Q: What does DFT (r2SCAN) give for Ti$_{3}$Ni (space group Pm$\bar{3}$n)?
A: The ΔH$_{f}$ is -0.18 eV per atom.

Q: What does Ziman's formula (on r²SCAN's electron-phonon coupling, with PBEsol's spin-orbit correction) give for ordered Ta$_{0.2}$Nb$_{0.8}$C (space group Immm)?
A: The temperature coefficient of the phonon-limited resistivity at room temperature (r2SCAN, with any spin-orbit correction) is 0.398 % per K.

Task: estimate the DFT (r2SCAN) result for BaSr$_{2}$ (space group R$\bar{3}$m).
Answer: magnetic moment 0.01 μB/atom

Q: What does r²SCAN with HSE06's shift give for amorphous Se$_{0.36}$Ge$_{0.28}$As$_{0.22}$Te$_{0.14}$ (remark: a learned potential made the glass; this method failed a lab check: Tauc gap, between like materials)?
A: The computed E$_{g}$ (Tauc) is 1.026 eV.

Q: What does CHGNet 0.3.0 (machine-learned potential) give for PdGe$_{2}$ (space group Cmce) (+3% [001] uniaxial strain)?
A: The mean atomic volume is 17.7 Å³ per atom.

Q: What does DFT (r2SCAN) give for SmPt4In (space group F-43m)?
A: The ε$_{2}$^inter(3 eV) is 14 and the ε$_{2}$^inter(5 eV) is 7.2.

Task: estimate the WC result for the (10$\bar{1}$0) face of BaAu$_{6}$Ge (space group R$\bar{3}$m) (t$_{film}$ = 9.8 Å).
Answer: average DOS within approximately ±0.2 eV of the Fermi level 0.274 states/eV per atom

Task: estimate the DFT (r2SCAN) result for Cu$_{3}$Al (space group I4/mmm).
Answer: PDOS(E$_{F}$) of copper 3d orbitals per eV per atom of Cu 0.089 and PDOS(E$_{F}$) of aluminum 3p orbitals per eV per atom of Al 0.44

Task: estimate the r²SCAN+rVV10 result for Cs$_{3}$SrGe$_{2}$Cl$_{9}$ (space group P$\bar{3}$m1).
Answer: density-of-states mass of conduction electrons 0.63 m0, effective DOS N$_{c}$ (T = 300 K) 1.3e+19 cm^-3, gap to the next-higher conduction band 0.08 eV, hole mass 0.53 m0, valence band DOS mass 0.49 m0 and VB effective density of states at room temperature 8.7e+18 cm^-3

Q: What does DD-RSH-CAM give for a Be$_{\mathrm{B}}$ center in K$_{3}$B$_{6}$O$_{10}$Br (space group R3m) (9b position, fractional coordinates 0.25, 0.75, 0.34) (remark: further charges may be stable)?
A: The acceptor ionization energy (0/1−) is 2.06 eV and the transition level ε(0/1−) measured down from the CBM is 6.78 eV.

Task: estimate the HISS result for GaSi$_{2}$PO$_{2}$N$_{4}$ (space group P1).
Answer: band gap calculated with HISS 7.07 eV and computed smallest vertical gap relative to the band gap E$_{g}$, both from HISS 0.14 eV

Q: What does r²SCAN with HSE06 band edges give for a Si$_{\mathrm{P}}$ center in β-CdP$_{2}$ (8b position, fractional coordinates 0.19, 0.71, 0.43)?
A: The unpaired electron count at charge +1 is 0.00, the unpaired electron count at charge 0 is 1 and the unpaired electron count at charge -1 is 0.00.

Task: estimate the DFT (r2SCAN) result for Sr2BiRhO6 (space group C2/m).
Answer: bulk-to-shear modulus ratio 3.61, longitudinal acoustic velocity 5.15 km/s, transverse sound velocity 2.32 km/s, mean acoustic wave velocity 2.61 km/s, θ$_{D}$ 327 K and minimum lattice thermal conductivity 0.96 W/m-K

Q: What does r²SCAN+rVV10 give for C14H12Cl2F3NO5 (space group P1)?
A: The average Bader charge of C is 0.59 e, the average Bader charge of H is 0.11 e, the average Bader charge of O is -1.18 e, the average Bader charge of N is -1.30 e, the average Bader charge of Cl is -0.21 e and the average Bader charge of F is -0.68 e.

Q: What does r²SCAN+U give for Fe(PO$_{4}$)F (space group C2/c)?
A: The g(E$_{F}$) is 0.25 per eV per atom.

Task: estimate the r²SCAN with HSE06 band edges result for N on Se's site in Cu2In2SeS3 (space group C2).
Answer: acceptor ionization energy (0/1−) 0.05 eV and transition level ε(0/1−) measured down from the CBM 1.04 eV

Q: What does r²SCAN+rVV10 give for Rb$_{2}$AgMnS$_{4}$ (space group Fddd)?
A: The electric field gradient V$_{zz}$ at Rb is 4.84 ×10²¹ V/m², the Rb quadrupolar asymmetry parameter η$_{Q}$ is 0.82, the magnitude of e²qQ/h at the Rb site is 15.6 MHz, the highest pure quadrupole resonance frequency of rubidium is 8.64 MHz, the electric field gradient V$_{zz}$ at Ag is -4.85 ×10²¹ V/m² and the Ag quadrupolar asymmetry parameter η$_{Q}$ is 0.03.

Q: What does MACE-MPA-0 (machine-learned potential) give for MgNi$_{2}$P$_{2}$ (space group I4/mmm)?
A: The frequency of the lowest Γ-point optical mode (negative values denote imaginary frequencies) is 88.70 cm-1.

Q: What does rVV10 give for TaPt2S3Se3 (space group P3m1)?
A: The average DOS within approximately ±0.2 eV of the Fermi level is 0.281 states/eV per atom, the Hill-averaged shear modulus G$_{H}$ is 26.82 GPa, the Young's modulus (Voigt–Reuss–Hill average) is 67.60 GPa, the C$_{11}$ is 144.7 GPa, the C$_{12}$ is 45.08 GPa and the C$_{13}$ is 25.61 GPa.

Task: estimate the r²SCAN+U result for NaNpW2O8 (space group I-4).
Answer: magnetic moment 0.33 μB/atom

Task: estimate the a model fitted to full electron-phonon transport (PBEsol, on bands fitted to HSE06's, with spin-orbit coupling) result for InAl2Sb3 (space group P3m1) (carriers: holes).
Answer: optimised power factor S²σ for hole doping (directional mean, model calibrated on full matrix elements) 16 μW/(cm K²)

Q: What does DFT (r2SCAN) give for YCuP$_{2}$ (space group Fmm2)?
A: The wavelength at the reflectance minimum is 620 nm and the dip reflectivity R$_{dip}$ is 40 %.

Q: What does DFT (r2SCAN) give for InAlP2 (space group I-42d)?
A: The rigidity modulus is 42.4 GPa, the E-modulus is 108 GPa, the transverse contraction ratio is 0.27, the volumetric mass density is 3.69 g cm⁻³, the incompressibility K is 79.2 GPa and the universal anisotropic index is 0.57.

Q: What does r²SCAN+U and HSE06 give for NaYNiWO$_{6}$ (space group P2$_{1}$)?
A: The static ε$_{r}$ is 15.6.

Q: What does DFT (r2SCAN) give for CeNdS$_{3}$ (space group Pnma)?
A: The Bader volume averaged over Ce sites is 19.8 Å³, the Bader volume averaged over Nd sites is 18.8 Å³ and the Bader volume averaged over S sites is 27.4 Å³.

Task: estimate the HSE06+SOC result for electron transport in zinc-blende BP (space group F$\bar{4}$3m).
Answer: maximum PF/τ at room temperature 20 ×10¹⁰ W/(m K² s), maximum PF/τ at 600 K 49 ×10¹⁰ W/(m K² s) and maximum PF/τ at 900 K 89 ×10¹⁰ W/(m K² s)

Task: estimate the r²SCAN+U result for CuMnV$_{4}$O$_{12}$ (space group C2).
Answer: Curie temperature T$_{C}$ 26 K, magnetic transition temperature (MFA) 40 K, Weiss constant θ 6.6 K, bandwidth of spin-wave excitations 15 meV, quadratic spin-wave dispersion coefficient 35 meV Å² and A$_{ex}$ 0.23 pJ/m

Task: estimate the r²SCAN+rVV10 result for CuPd$_{2}$F$_{11}$ (space group Ibam).
Answer: spin polarization of the density of states at the Fermi level 98 %

Task: estimate the RPA+ on r²SCAN's orbitals result for interstitial Cl diffusion in GaP (zinc-blende, 1+ charge state) (remark: not checked against measurements).
Answer: barrier to long-range migration in 3D 1.26 eV

Q: What does hybrid DFT (HSE06) give for Na$_{2}$SeF$_{6}$ (space group P$\bar{3}$1m)?
A: The computed band-gap energy is 5.69 eV.

Task: estimate the DFT (r2SCAN) result for Fe9Ir3B4 (space group Pm).
Answer: magnetic moment 1.52 μB/atom

Q: What does r²SCAN+rVV10 give for PdGeTe4 (space group P2/m)?
A: The frequency of the lowest Γ-point optical mode (negative values denote imaginary frequencies) is 64.79 cm-1.